First-principles data

1. CaCu₂O₄ (Pmna): r2SCAN+SOC (remark: The undoped crystal's own electrons and holes change the coefficient by 10 μV/K or more up to 10¹⁹ per cm³ at 900 K, and the second set's often at heavier doping and lower temperature too. Those values, of which some even have their sign reversed, hang on the gap, and on giving electrons and holes the same relaxation time. r2SCAN usually makes a gap too narrow) undoped conductivity σ along lattice vector a divided by scattering time τ at 600 K 0.00059 ×10¹⁸ per Ω m s, undoped conductivity σ along lattice vector a divided by scattering time τ at 900 K 0.041 ×10¹⁸ per Ω m s, σ_b/τ (undoped, 600 K) 0.00011 ×10¹⁸ per Ω m s, σ_b/τ (undoped, 900 K) 0.0062 ×10¹⁸ per Ω m s, c-axis electrical conductivity per relaxation time σ/τ of the undoped material at 600 K 0.00016 ×10¹⁸ per Ω m s, c-axis electrical conductivity per relaxation time σ/τ of the undoped material at 900 K 0.012 ×10¹⁸ per Ω m s
2. Ga₄AsP₃ (P4̄3m): r2SCAN+SOC electrical conductivity per relaxation time σ/τ of the undoped material at 900 K 0.00049 ×10¹⁸ per Ω m s
3. ScNbS₄ (C2/m): r2SCAN+SOC (remark: The undoped crystal's own electrons and holes change the coefficient by 10 μV/K or more up to 10²⁰ per cm³ at 300 K, up to 10²⁰ at 600 K and up to 10²⁰ at 900 K, and the second set's often at heavier doping and lower temperature too. Those values, of which some even have their sign reversed, hang on the gap, and on giving electrons and holes the same relaxation time. r2SCAN usually makes a gap too narrow. HSE06 gives these bands a gap of 0.32 eV) largest principal value of the undoped σ/τ tensor at room temperature 3.9 ×10¹⁸ per Ω m s, largest principal value of the undoped σ/τ tensor at 600 K 12 ×10¹⁸ per Ω m s, largest principal value of the undoped σ/τ tensor at 900 K 24 ×10¹⁸ per Ω m s, electrical conductivity divided by relaxation time (undoped, second-best conducting axis, 300 K) 2.7 ×10¹⁸ per Ω m s, electrical conductivity divided by relaxation time (undoped, second-best conducting axis, 600 K) 7.3 ×10¹⁸ per Ω m s, electrical conductivity divided by relaxation time (undoped, second-best conducting axis, 900 K) 12 ×10¹⁸ per Ω m s
4. MoO₃ (P4/nmm): HSE06+SOC electrical conductivity per relaxation time σ/τ of the undoped material at 600 K 0.0094 ×10¹⁸ per Ω m s, electrical conductivity per relaxation time σ/τ of the undoped material at 900 K 0.19 ×10¹⁸ per Ω m s
5. LaInPO (R3̄m): r2SCAN+SOC electrical conductivity per relaxation time σ/τ of the undoped material at 900 K 8.9e-05 ×10¹⁸ per Ω m s
6. Ba₂CaIn₂As₄ (C2/m): r2SCAN+SOC (remark: The undoped crystal's own electrons and holes change the coefficient by 10 μV/K or more up to 10¹⁹ per cm³ at 600 K and up to 10¹⁹ at 900 K, and the second set's often at heavier doping and lower temperature too. Those values, of which some even have their sign reversed, hang on the gap, and on giving electrons and holes the same relaxation time. r2SCAN usually makes a gap too narrow. HSE06 gives these bands a gap of 0.76 eV) largest principal value of the undoped σ/τ tensor at room temperature 0.00041 ×10¹⁸ per Ω m s, largest principal value of the undoped σ/τ tensor at 600 K 0.12 ×10¹⁸ per Ω m s, largest principal value of the undoped σ/τ tensor at 900 K 1.0 ×10¹⁸ per Ω m s, electrical conductivity divided by relaxation time (undoped, second-best conducting axis, 300 K) 0.00033 ×10¹⁸ per Ω m s, electrical conductivity divided by relaxation time (undoped, second-best conducting axis, 600 K) 0.091 ×10¹⁸ per Ω m s, electrical conductivity divided by relaxation time (undoped, second-best conducting axis, 900 K) 0.71 ×10¹⁸ per Ω m s
7. NdZnAsO (P4/nmm): r2SCAN+SOC (remark: The undoped crystal's own electrons and holes change the coefficient by 10 μV/K or more up to 10¹⁸ per cm³ at 900 K, and the second set's often at heavier doping and lower temperature too. Those values hang on the gap, and on giving electrons and holes the same relaxation time. r2SCAN usually makes a gap too narrow. In the DFT code and without spin-orbit coupling, HSE06 gives these bands a gap of 1.61 eV) undoped conductivity σ along lattice vector a divided by scattering time τ at 600 K 0.00019 ×10¹⁸ per Ω m s, undoped conductivity σ along lattice vector a divided by scattering time τ at 900 K 0.012 ×10¹⁸ per Ω m s, c-axis electrical conductivity per relaxation time σ/τ of the undoped material at 600 K 3e-05 ×10¹⁸ per Ω m s, c-axis electrical conductivity per relaxation time σ/τ of the undoped material at 900 K 0.0017 ×10¹⁸ per Ω m s
8. Sb₂Se₂S (R3m): r2SCAN+SOC (remark: The undoped crystal's own electrons and holes change the coefficient by 10 μV/K or more up to 10¹⁸ per cm³ at 600 K and up to 10¹⁹ at 900 K, and the second set's often at heavier doping and lower temperature too. Those values hang on the gap, and on giving electrons and holes the same relaxation time. r2SCAN usually makes a gap too narrow. HSE06 gives these bands a gap of 0.55 eV) undoped conductivity σ along lattice vector a divided by scattering time τ at room temperature 0.00061 ×10¹⁸ per Ω m s, undoped conductivity σ along lattice vector a divided by scattering time τ at 600 K 0.12 ×10¹⁸ per Ω m s, undoped conductivity σ along lattice vector a divided by scattering time τ at 900 K 0.91 ×10¹⁸ per Ω m s, c-axis electrical conductivity per relaxation time σ/τ of the undoped material at room temperature 0.00029 ×10¹⁸ per Ω m s, c-axis electrical conductivity per relaxation time σ/τ of the undoped material at 600 K 0.046 ×10¹⁸ per Ω m s, c-axis electrical conductivity per relaxation time σ/τ of the undoped material at 900 K 0.33 ×10¹⁸ per Ω m s
9. β-RhBi₂: HSE06+SOC undoped electrical conductivity over relaxation time along the third principal axis at room temperature 24 ×10¹⁸ per Ω m s, undoped electrical conductivity over relaxation time along the third principal axis at 600 K 29 ×10¹⁸ per Ω m s, undoped electrical conductivity over relaxation time along the third principal axis at 900 K 36 ×10¹⁸ per Ω m s
10. BiCuOS (P4/nmm): HSE06+SOC electrical conductivity per relaxation time σ/τ of the undoped material at 600 K 0.00074 ×10¹⁸ per Ω m s, electrical conductivity per relaxation time σ/τ of the undoped material at 900 K 0.032 ×10¹⁸ per Ω m s
11. anti-K2NiF4-type Ca₄Bi₂O: HSE06+SOC electrical conductivity per relaxation time σ/τ of the undoped material at 600 K 0.00063 ×10¹⁸ per Ω m s, electrical conductivity per relaxation time σ/τ of the undoped material at 900 K 0.020 ×10¹⁸ per Ω m s
12. K₅AuAs₂ (P6₃/mmc): r2SCAN+SOC (remark: The undoped crystal's own electrons and holes change the coefficient by 10 μV/K or more up to 10¹⁸ per cm³ at 600 K and up to 10¹⁹ at 900 K, and the second set's often at heavier doping and lower temperature too. Those values, of which some even have their sign reversed, hang on the gap, and on giving electrons and holes the same relaxation time. r2SCAN usually makes a gap too narrow. HSE06 gives these bands a gap of 1.00 eV) electrical conductivity per relaxation time σ/τ of the undoped material at 600 K 0.0094 ×10¹⁸ per Ω m s, electrical conductivity per relaxation time σ/τ of the undoped material at 900 K 0.17 ×10¹⁸ per Ω m s
13. RbBa₄Sb₃O (I4/mcm): HSE06+SOC undoped conductivity σ along lattice vector a divided by scattering time τ at 900 K 0.0026 ×10¹⁸ per Ω m s, c-axis electrical conductivity per relaxation time σ/τ of the undoped material at 900 K 0.00024 ×10¹⁸ per Ω m s
14. MgAgSb (F4̄3m): r2SCAN+SOC (remark: The undoped crystal's own electrons and holes change the coefficient by 10 μV/K or more up to 10²¹ per cm³ at 300 K, up to 10²¹ at 600 K and up to 10²¹ at 900 K, and the second set's often at heavier doping and lower temperature too. Those values hang on the overlap, and on giving electrons and holes the same relaxation time. r2SCAN can close a real gap. HSE06 gives these bands no gap) electrical conductivity per relaxation time σ/τ of the undoped material at room temperature 110 ×10¹⁸ per Ω m s, electrical conductivity per relaxation time σ/τ of the undoped material at 600 K 110 ×10¹⁸ per Ω m s, electrical conductivity per relaxation time σ/τ of the undoped material at 900 K 110 ×10¹⁸ per Ω m s
15. MgIn2SnAs4 (I-42m): r2SCAN+SOC (remark: The undoped crystal's own electrons and holes change the coefficient by 10 μV/K or more up to 10¹⁸ per cm³ at 600 K and up to 10¹⁹ at 900 K, and the second set's often at heavier doping and lower temperature too. Those values hang on the gap, and on giving electrons and holes the same relaxation time. r2SCAN usually makes a gap too narrow. HSE06 gives these bands a gap of 0.85 eV) electrical conductivity per relaxation time σ/τ of the undoped material at room temperature 2e-05 ×10¹⁸ per Ω m s, electrical conductivity per relaxation time σ/τ of the undoped material at 600 K 0.014 ×10¹⁸ per Ω m s, electrical conductivity per relaxation time σ/τ of the undoped material at 900 K 0.16 ×10¹⁸ per Ω m s
16. Sr4Cu2O7 (P21/c): r2SCAN+SOC (remark: The undoped crystal's own electrons and holes change the coefficient by 10 μV/K or more up to 10¹⁹ per cm³ at 900 K, and the second set's often at heavier doping and lower temperature too. Those values hang on the gap, and on giving electrons and holes the same relaxation time. r2SCAN usually makes a gap too narrow) electrical conductivity per relaxation time σ/τ of the undoped material at 600 K 0.00026 ×10¹⁸ per Ω m s, electrical conductivity per relaxation time σ/τ of the undoped material at 900 K 0.011 ×10¹⁸ per Ω m s
17. Ge: HSE06+SOC electrical conductivity per relaxation time σ/τ of the undoped material at 600 K 0.010 ×10¹⁸ per Ω m s, electrical conductivity per relaxation time σ/τ of the undoped material at 900 K 0.18 ×10¹⁸ per Ω m s
18. As₂Se₂S (R3m): r2SCAN+SOC (remark: The undoped crystal's own electrons and holes change the coefficient by 10 μV/K or more up to 10¹⁸ per cm³ at 600 K and up to 10¹⁹ at 900 K, and the second set's often at heavier doping and lower temperature too. Those values hang on the gap, and on giving electrons and holes the same relaxation time. r2SCAN usually makes a gap too narrow. HSE06 gives these bands a gap of 0.97 eV) electrical conductivity per relaxation time σ/τ of the undoped material at 600 K 0.012 ×10¹⁸ per Ω m s, electrical conductivity per relaxation time σ/τ of the undoped material at 900 K 0.23 ×10¹⁸ per Ω m s
19. Cd₂Si₂As₃P (C2): HSE06+SOC largest principal value of the undoped σ/τ tensor at 900 K 0.00012 ×10¹⁸ per Ω m s, electrical conductivity divided by relaxation time (undoped, second-best conducting axis, 900 K) 0.00011 ×10¹⁸ per Ω m s, undoped electrical conductivity over relaxation time along the third principal axis at 900 K 8.9e-05 ×10¹⁸ per Ω m s
20. Bi₂GeSe₄ (R3̄m): HSE06+SOC electrical conductivity per relaxation time σ/τ of the undoped material at room temperature 0.0011 ×10¹⁸ per Ω m s, electrical conductivity per relaxation time σ/τ of the undoped material at 600 K 0.092 ×10¹⁸ per Ω m s, electrical conductivity per relaxation time σ/τ of the undoped material at 900 K 0.60 ×10¹⁸ per Ω m s
21. SnI₂ (C2/m): r2SCAN+SOC electrical conductivity per relaxation time σ/τ of the undoped material at 900 K 0.00016 ×10¹⁸ per Ω m s
22. Ag₃VSe₂S₂ (Cmm2): r2SCAN+SOC (remark: The undoped crystal's own electrons and holes change the coefficient by 10 μV/K or more up to 10¹⁸ per cm³ at 600 K and up to 10¹⁹ at 900 K, and the second set's often at heavier doping and lower temperature too. Those values hang on the gap, and on giving electrons and holes the same relaxation time. r2SCAN usually makes a gap too narrow. HSE06 gives these bands a gap of 1.57 eV) undoped conductivity σ along lattice vector a divided by scattering time τ at 600 K 0.0095 ×10¹⁸ per Ω m s, undoped conductivity σ along lattice vector a divided by scattering time τ at 900 K 0.21 ×10¹⁸ per Ω m s, σ_b/τ (undoped, 600 K) 0.010 ×10¹⁸ per Ω m s, σ_b/τ (undoped, 900 K) 0.24 ×10¹⁸ per Ω m s, c-axis electrical conductivity per relaxation time σ/τ of the undoped material at 600 K 0.0089 ×10¹⁸ per Ω m s, c-axis electrical conductivity per relaxation time σ/τ of the undoped material at 900 K 0.20 ×10¹⁸ per Ω m s
23. Ba₂Cu₂ZrS₅ (C2/m): HSE06+SOC electrical conductivity per relaxation time σ/τ of the undoped material at 600 K 0.00047 ×10¹⁸ per Ω m s, electrical conductivity per relaxation time σ/τ of the undoped material at 900 K 0.020 ×10¹⁸ per Ω m s
24. LaAuTeS (R-3m): r2SCAN+SOC (remark: The undoped crystal's own electrons and holes change the coefficient by 10 μV/K or more up to 10¹⁹ per cm³ at 300 K, up to 10²⁰ at 600 K and up to 10²⁰ at 900 K, and the second set's often at heavier doping and lower temperature too. Those values, of which some even have their sign reversed, hang on the gap, and on giving electrons and holes the same relaxation time. r2SCAN can close a real gap) electrical conductivity per relaxation time σ/τ of the undoped material at room temperature 2.1 ×10¹⁸ per Ω m s, electrical conductivity per relaxation time σ/τ of the undoped material at 600 K 4.8 ×10¹⁸ per Ω m s, electrical conductivity per relaxation time σ/τ of the undoped material at 900 K 7.4 ×10¹⁸ per Ω m s